Simulation summary

compound; symmetry; theory; temperature coefficient of resistivity at room temperature [% per K]; electrical resistivity at 77 K [μΩ·cm]; ρ_wire (8 nm, 300 K, best of three axes) [μΩ·cm]; current-weighted average electron MFP ⟨ℓ⟩ at room temperature [nm]; Drude scattering time τ at room temperature [fs]; electronic thermal conductivity κe at room temperature estimated using the Wiedemann-Franz law [W/m-K]
Ti3Se2; I4/mmm, no. 139; r²SCAN; 0.38; 4.6; 43; 8.7; 16; 20
SrLa2Ag3; P4/mmm; r²SCAN; 0.34; 8.7; 39; 3.9; 7.0; 19
NbTiP; Pnma, no. 62; r²SCAN; 0.40; 3.5; 57; 7.8; 18; 21
LaYMg2Ag4; R-3m; r²SCAN; 0.34; 8.2; 47; 3.7; 6.2; 19
YNiAl; P-62m; r²SCAN; 0.36; 6.4; 28; 3.5; 7.5; 19